Computed values

r²SCAN run on Al2CoV (P4/mmm, tetragonal) finished: imaginary part of the interband dielectric function at 3 eV = 11, imaginary part of the interband dielectric function at 5 eV = 7.7
r²SCAN run on Mo2MgBaO8 (P-3m1, trigonal) finished: K/μ = 2.50, longitudinal wave speed cL = 4.86 km/s, S-wave velocity VS = 2.48 km/s, average sound velocity = 2.78 km/s, ΘD = 323 K, minimum lattice thermal conductivity κ_min = 0.83 W m-1 K-1
r²SCAN+rVV10 run on Ba2OS (Pnma, orthorhombic) finished: energy spacing of the two uppermost valence bands = 0.00 eV
CHGNet 0.3.0 (machine-learned potential) run on Cu2CoPbO4 (P4/mmm, tetragonal) finished: minimum optical phonon frequency ω_min at the Γ point (imaginary modes negative) = -336.7 1/cm
r²SCAN + SOC run on InAsSe3 (Cmc21, orthorhombic), p-type conduction (remark: The undoped crystal's own electrons and holes change the coefficient by 10 μV/K or more up to 10¹⁸ per cm³ at 900 K, and the second set's often at heavier doping and lower temperature too. Those values hang on the gap, and on giving electrons and holes the same relaxation time. r2SCAN usually makes a gap too narrow. HSE06 gives these bands a gap of 1.12 eV) finished: S (300 K, doping 1e+18 cm⁻³) = 494 μV/K, S (300 K, doping 1e+19 cm⁻³) = 305 μV/K, S (300 K, doping 1e+20 cm⁻³) = 171 μV/K, S (300 K, doping 1e+21 cm⁻³) = 63 μV/K
r²SCAN+rVV10 run on cubic InP(111)B/rhombohedral Al2O3(0001) interface finished: work of interfacial separation = 1.20 J m⁻², minimum distance across the interface d_min = 2.10 angstrom, interface dipole potential step ΔV = -0.195 eV
r²SCAN+U run on CrCaB3O7 (Cmme, orthorhombic) finished: effective density of states in the valence band at room temperature = 7.2e+19 per cm³, energy separation to the next valence band of the same spin = 0.08 eV, energy spacing ΔE between the α- and β-spin valence-band tops = 1.15 eV
r²SCAN run on Mo2Sc2C3 (C2/m, monoclinic) finished: formation energy = -0.5 eV/atom